crystal & symmetry & system & theory & remark & result \\
\hline
glassy germanium-tellurium-selenium (39 at.% Ge, 7 at.% Te and 54 at.% Se) & - & - & r²SCAN & a learned potential made the glass & static relative permittivity 12.022 \\
hexagonal EuZn5 & No. 191 & neutral missing europium atom (V(Eu)), Eu-rich & r²SCAN & - & unrelaxed E_form 3.12 eV; change in total magnetic moment 7.2 μB \\
glassy arsenic-selenium-sulfur (7 at.% As, 60 at.% Se and 33 at.% S) & - & - & r2SCAN+rVV10 & a learned potential made the glass; this method failed its lab check; its conductivities tend to be low & AF thermal conductivity at 600 K 0.122 W/mK \\
Zn10Si9As12P4Te4 & I-4 & gap: HSE06, wavelength: 800, thickness: 500 & r2SCAN with spin-orbit coupling, by independent particles and with the shift to HSE06's gap, at long wavelengths & - & zero-frequency IPA refractive index n(0) including spin–orbit interaction 3.18; zero-frequency IPA birefringence including spin–orbit interaction 0.013 \\
orthorhombic thallic sulfide (010) & No. 36 & - & r2SCAN+rVV10 & - & surface ionization potential (IP) 4.2 eV \\
Rb2S(111) (Fm-3m) grown on MoTe2(0001) (P63/mmc) & - & - & r2SCAN+rVV10 with HSE06 band edges & - & valence-band offset (Rb2S minus MoTe2) 0.500 eV; conduction-band offset (Rb2S minus MoTe2) 2.25 eV \\
stranskiite (CuZn2(AsO4)2) & - & at 600 K & r²SCAN & - & a-axis lattice thermal conductivity 3.7 W/mK; b-direction phonon thermal conductivity kph 3.0 W/mK; κL,c 2.3 W/mK \\
tetragonal CuGa3P2Se2 & No. 115 & - & r2SCAN + spin-orbit coupling & The undoped crystal's own electrons and holes change the coefficient by 10 μV/K or more up to 10¹⁹ per cm³ at 900 K, and the second set's often at heavier doping and lower temperature too. Those values hang on the gap, and on giving electrons and holes the same relaxation time. r2SCAN usually makes a gap too narrow. HSE06 gives these bands a gap of 1.53 eV & Seebeck coefficient along a at zero doping and T = 600 K -463 μV K⁻¹; Seebeck coefficient along a at zero doping and T = 900 K -331 μV K⁻¹; intrinsic Scc(600 K) -656 μV K⁻¹; intrinsic Scc(900 K) -486 μV K⁻¹ \\